r2SCAN meta-GGA predicts that Rb2ZnPu3O12 (#166) has an energy above hull of 61 meV/atom, a cohesive energy of 4.93 eV/atom, a density of 6.32 g/cm³ and a formation energy with spin-orbit coupling of -2.418 eV/atom.
r2SCAN meta-GGA gives K3CrO3F3 (#146) an energy above hull of 71 meV/atom, a cohesive energy of 4.16 eV/atom and a density of 2.86 g/cm³.
r2SCAN meta-GGA gives Ba3Al2F12 (Pnnm) an energy above hull of 0.0 meV/atom, a cohesive energy of 5.51 eV/atom and a density of 4.83 g/cm³.
r2SCAN meta-GGA gives Ac3RuO8 (#12) an energy above hull of 29 meV/atom, a cohesive energy of 5.96 eV/atom, a density of 8.37 g/cm³ and a formation energy with spin-orbit coupling of -2.664 eV/atom.
r2SCAN meta-GGA gives K6HF5 (C2/m) an energy above hull of 2 meV/atom, a cohesive energy of 3.47 eV/atom and a density of 2.38 g/cm³.
r2SCAN meta-GGA gives GdRuO4 (P-1) an energy above hull of 0.0 meV/atom, a cohesive energy of 5.86 eV/atom and a density of 7.27 g/cm³.
r2SCAN+rVV10 gives C2H14N6O6P2Zn (#43) an energy above hull of 67 meV/atom, a cohesive energy of 4.18 eV/atom and a density of 1.86 g/cm³.
r2SCAN meta-GGA gives RbUBS4 (P21/m) an energy above hull of 0.0 meV/atom, a cohesive energy of 4.82 eV/atom, a density of 4.68 g/cm³ and a formation energy with spin-orbit coupling of -1.362 eV/atom.
r2SCAN meta-GGA predicts that Tl2HgPdF6 (#225) has an energy above hull of 37 meV/atom, a cohesive energy of 3.08 eV/atom, a density of 8.00 g/cm³ and a formation energy with spin-orbit coupling of -1.634 eV/atom.
r2SCAN meta-GGA predicts that Sr2FeN2 (P-1) has an energy above hull of 12 meV/atom, a cohesive energy of 4.31 eV/atom and a density of 4.65 g/cm³.
r2SCAN meta-GGA gives CaYNiSe3 (C2/m) an energy above hull of 96 meV/atom, a cohesive energy of 4.73 eV/atom and a density of 5.10 g/cm³.
r2SCAN+U predicts that ramsdellite MnO2 (#62) has an energy above hull of 0.0 meV/atom and a density of 4.83 g/cm³. As measured, it has a density of 4.83 g/cm³ (ramsdellite, measured specific gravity).
r2SCAN+rVV10 predicts that C10H10Br6N2O2U (#2) has an energy above hull of 193 meV/atom, a cohesive energy of 4.69 eV/atom, a density of 3.13 g/cm³ and a formation energy with spin-orbit coupling of -0.482 eV/atom.
r2SCAN+rVV10 predicts that SrPb3I8 (#166) has an energy above hull of 5 meV/atom, a cohesive energy of 2.94 eV/atom, a density of 5.50 g/cm³ and a formation energy with spin-orbit coupling of -0.960 eV/atom.
r2SCAN+rVV10 gives Li2PaTe3 (C2/m) an energy above hull of 6 meV/atom, a cohesive energy of 4.04 eV/atom, a density of 6.07 g/cm³ and a formation energy with spin-orbit coupling of -1.101 eV/atom.
r2SCAN meta-GGA gives SrZr(PO4)2 (P-3m1) an energy above hull of 30 meV/atom, a cohesive energy of 6.12 eV/atom and a density of 3.63 g/cm³.
r2SCAN meta-GGA gives Sr2GdRuO6 (#14) an energy above hull of 0.0 meV/atom, a cohesive energy of 5.78 eV/atom and a density of 6.32 g/cm³.
r2SCAN+rVV10 predicts that NaTlCd2Cl6 (#15) has an energy above hull of 94 meV/atom, a cohesive energy of 2.86 eV/atom, a density of 3.87 g/cm³ and a formation energy with spin-orbit coupling of -1.435 eV/atom.
r2SCAN meta-GGA predicts that ordered Rb0.2K0.8H (#12) has an energy above hull of 3 meV/atom, a cohesive energy of 1.86 eV/atom and a density of 1.74 g/cm³.
r2SCAN+rVV10 predicts that K3GaSe3 (#14) has an energy above hull of 0.0 meV/atom, a cohesive energy of 3.25 eV/atom and a density of 3.32 g/cm³.
r2SCAN+rVV10 gives Rb2MnNp2S6 (#12) an energy above hull of 34 meV/atom, a cohesive energy of 4.67 eV/atom, a density of 4.76 g/cm³ and a formation energy with spin-orbit coupling of -1.631 eV/atom.
r2SCAN+U predicts that In3CrF6 (Fm-3m) has an energy above hull of 94 meV/atom and a density of 4.82 g/cm³.
r2SCAN+rVV10 gives AsS2 (P21) an energy above hull of 18 meV/atom, a cohesive energy of 3.20 eV/atom and a density of 3.39 g/cm³.
r2SCAN meta-GGA predicts that MgZnGeO4 (#74) has an energy above hull of 33 meV/atom, a cohesive energy of 4.77 eV/atom and a density of 5.28 g/cm³.